{"compound": "Ag2LaO4", "space_group": "C2/c, no. 15", "system": "at 600 kelvin", "method": "r2SCAN meta-GGA", "upper cut-off frequency enclosing 50% of the integrated spectral thermal conductivity κ(ω) for 100 nm grains [cm⁻¹]": 67, "upper cut-off frequency enclosing 90% of the integrated spectral thermal conductivity κ(ω) for 100 nm grains [cm⁻¹]": 155}
{"compound": "Ba2CoB2O6", "space_group": "C2/m, no. 12", "system": "at 300 kelvin", "method": "r2SCAN+U", "upper cut-off frequency enclosing 50% of the integrated spectral thermal conductivity κ(ω) for 100 nm grains [cm⁻¹]": 67, "upper cut-off frequency enclosing 90% of the integrated spectral thermal conductivity κ(ω) for 100 nm grains [cm⁻¹]": 242}
{"compound": "dirhodium trisulfide", "space_group": "R-3c, no. 167", "system": "at 600 kelvin", "method": "r2SCAN meta-GGA", "upper cut-off frequency enclosing 50% of the integrated spectral thermal conductivity κ(ω) for 100 nm grains [cm⁻¹]": 102, "upper cut-off frequency enclosing 90% of the integrated spectral thermal conductivity κ(ω) for 100 nm grains [cm⁻¹]": 167}
{"compound": "Mg2Al4Si5O18", "space_group": "Cccm", "system": "at 600 K", "method": "r2SCAN meta-GGA", "upper cut-off frequency enclosing 50% of the integrated spectral thermal conductivity κ(ω) for 100 nm grains [cm⁻¹]": 76, "upper cut-off frequency enclosing 90% of the integrated spectral thermal conductivity κ(ω) for 100 nm grains [cm⁻¹]": 312}
{"compound": "Ni4ZnO5", "space_group": "C2/m, no. 12", "system": "at 600 kelvin", "method": "r2SCAN+U", "upper cut-off frequency enclosing 50% of the integrated spectral thermal conductivity κ(ω) for 100 nm grains [cm⁻¹]": 111, "upper cut-off frequency enclosing 90% of the integrated spectral thermal conductivity κ(ω) for 100 nm grains [cm⁻¹]": 280}
{"compound": "iron tribromide", "space_group": "R-3, no. 148", "system": "at 300 kelvin", "method": "r2SCAN+U+rVV10", "upper cut-off frequency enclosing 50% of the integrated spectral thermal conductivity κ(ω) for 100 nm grains [cm⁻¹]": 43, "upper cut-off frequency enclosing 90% of the integrated spectral thermal conductivity κ(ω) for 100 nm grains [cm⁻¹]": 93}
{"compound": "Zn2V3O8", "space_group": "P1", "system": "at 600 K", "method": "r2SCAN+U", "upper cut-off frequency enclosing 50% of the integrated spectral thermal conductivity κ(ω) for 100 nm grains [cm⁻¹]": 64, "upper cut-off frequency enclosing 90% of the integrated spectral thermal conductivity κ(ω) for 100 nm grains [cm⁻¹]": 186}
{"compound": "Y2SeS2", "space_group": "Immm, no. 71", "system": "at 300 kelvin", "method": "r2SCAN+rVV10", "upper cut-off frequency enclosing 50% of the integrated spectral thermal conductivity κ(ω) for 100 nm grains [cm⁻¹]": 88, "upper cut-off frequency enclosing 90% of the integrated spectral thermal conductivity κ(ω) for 100 nm grains [cm⁻¹]": 185}
{"compound": "WCuBa2O6", "space_group": "I4/mmm, no. 139", "system": "at 600 kelvin", "method": "r2SCAN meta-GGA", "upper cut-off frequency enclosing 50% of the integrated spectral thermal conductivity κ(ω) for 100 nm grains [cm⁻¹]": 83, "upper cut-off frequency enclosing 90% of the integrated spectral thermal conductivity κ(ω) for 100 nm grains [cm⁻¹]": 351}
{"compound": "IrCuBi2O8", "space_group": "Cmmm, no. 65", "system": "at 600 kelvin", "method": "r2SCAN meta-GGA", "upper cut-off frequency enclosing 50% of the integrated spectral thermal conductivity κ(ω) for 100 nm grains [cm⁻¹]": 67, "upper cut-off frequency enclosing 90% of the integrated spectral thermal conductivity κ(ω) for 100 nm grains [cm⁻¹]": 185}
{"compound": "lanthanum oxide bromide", "space_group": "P4/nmm, no. 129", "system": "at 600 kelvin", "method": "r2SCAN meta-GGA", "upper cut-off frequency enclosing 50% of the integrated spectral thermal conductivity κ(ω) for 100 nm grains [cm⁻¹]": 69, "upper cut-off frequency enclosing 90% of the integrated spectral thermal conductivity κ(ω) for 100 nm grains [cm⁻¹]": 347}
{"compound": "Bi2PtFeHf2", "space_group": "I-42d, no. 122", "system": "at 300 kelvin", "method": "r2SCAN meta-GGA", "upper cut-off frequency enclosing 50% of the integrated spectral thermal conductivity κ(ω) for 100 nm grains [cm⁻¹]": 60, "upper cut-off frequency enclosing 90% of the integrated spectral thermal conductivity κ(ω) for 100 nm grains [cm⁻¹]": 123}
{"compound": "ZnRb2GeSe4", "space_group": "I-42m, no. 121", "system": "at 600 kelvin", "method": "r2SCAN+rVV10", "upper cut-off frequency enclosing 50% of the integrated spectral thermal conductivity κ(ω) for 100 nm grains [cm⁻¹]": 45, "upper cut-off frequency enclosing 90% of the integrated spectral thermal conductivity κ(ω) for 100 nm grains [cm⁻¹]": 122}
{"compound": "sodium orthogermanate", "space_group": "P-1, no. 2", "system": "at 300 kelvin", "method": "r2SCAN meta-GGA", "upper cut-off frequency enclosing 50% of the integrated spectral thermal conductivity κ(ω) for 100 nm grains [cm⁻¹]": 75, "upper cut-off frequency enclosing 90% of the integrated spectral thermal conductivity κ(ω) for 100 nm grains [cm⁻¹]": 193}
{"compound": "Ta6Mg3O11", "space_group": "P-3m1, no. 164", "system": "at 300 kelvin", "method": "r2SCAN meta-GGA", "upper cut-off frequency enclosing 50% of the integrated spectral thermal conductivity κ(ω) for 100 nm grains [cm⁻¹]": 80, "upper cut-off frequency enclosing 90% of the integrated spectral thermal conductivity κ(ω) for 100 nm grains [cm⁻¹]": 229}
{"compound": "thallic fluoride", "space_group": "Pnma, no. 62", "system": "at 300 kelvin", "method": "r2SCAN meta-GGA", "upper cut-off frequency enclosing 50% of the integrated spectral thermal conductivity κ(ω) for 100 nm grains [cm⁻¹]": 57, "upper cut-off frequency enclosing 90% of the integrated spectral thermal conductivity κ(ω) for 100 nm grains [cm⁻¹]": 240}
{"compound": "Bi2ErO4I", "space_group": "P4/mmm, no. 123", "system": "at 300 kelvin", "method": "r2SCAN meta-GGA", "upper cut-off frequency enclosing 50% of the integrated spectral thermal conductivity κ(ω) for 100 nm grains [cm⁻¹]": 74, "upper cut-off frequency enclosing 90% of the integrated spectral thermal conductivity κ(ω) for 100 nm grains [cm⁻¹]": 314}
{"compound": "SrCo2As2O8", "space_group": "P-1, no. 2", "system": "at 300 kelvin", "method": "r2SCAN+U", "upper cut-off frequency enclosing 50% of the integrated spectral thermal conductivity κ(ω) for 100 nm grains [cm⁻¹]": 52, "upper cut-off frequency enclosing 90% of the integrated spectral thermal conductivity κ(ω) for 100 nm grains [cm⁻¹]": 196}
{"compound": "TiCaTeO6", "space_group": "P-31c, no. 163", "system": "at 300 kelvin", "method": "r2SCAN meta-GGA", "upper cut-off frequency enclosing 50% of the integrated spectral thermal conductivity κ(ω) for 100 nm grains [cm⁻¹]": 86, "upper cut-off frequency enclosing 90% of the integrated spectral thermal conductivity κ(ω) for 100 nm grains [cm⁻¹]": 222}
{"compound": "Zn2GeTe4", "space_group": "I-42m, no. 121", "system": "at 600 kelvin", "method": "r2SCAN+rVV10", "upper cut-off frequency enclosing 50% of the integrated spectral thermal conductivity κ(ω) for 100 nm grains [cm⁻¹]": 34, "upper cut-off frequency enclosing 90% of the integrated spectral thermal conductivity κ(ω) for 100 nm grains [cm⁻¹]": 68}
{"compound": "MnLaBa2Se5", "space_group": "Cmc2_1, no. 36", "system": "at 300 kelvin", "method": "r2SCAN+rVV10", "upper cut-off frequency enclosing 50% of the integrated spectral thermal conductivity κ(ω) for 100 nm grains [cm⁻¹]": 39, "upper cut-off frequency enclosing 90% of the integrated spectral thermal conductivity κ(ω) for 100 nm grains [cm⁻¹]": 84}
{"compound": "RbPSe2S", "space_group": "Immm", "system": "at 300 K", "method": "r2SCAN+rVV10", "upper cut-off frequency enclosing 50% of the integrated spectral thermal conductivity κ(ω) for 100 nm grains [cm⁻¹]": 34, "upper cut-off frequency enclosing 90% of the integrated spectral thermal conductivity κ(ω) for 100 nm grains [cm⁻¹]": 430}
{"compound": "Ba2MgAs2", "space_group": "Cmc21", "system": "at 300 K", "method": "r2SCAN+rVV10", "upper cut-off frequency enclosing 50% of the integrated spectral thermal conductivity κ(ω) for 100 nm grains [cm⁻¹]": 44, "upper cut-off frequency enclosing 90% of the integrated spectral thermal conductivity κ(ω) for 100 nm grains [cm⁻¹]": 113}
{"compound": "rutile zinc(II) fluoride", "space_group": "P4_2/mnm, no. 136", "system": "at 300 kelvin", "method": "r2SCAN meta-GGA", "upper cut-off frequency enclosing 50% of the integrated spectral thermal conductivity κ(ω) for 100 nm grains [cm⁻¹]": 100, "upper cut-off frequency enclosing 90% of the integrated spectral thermal conductivity κ(ω) for 100 nm grains [cm⁻¹]": 226}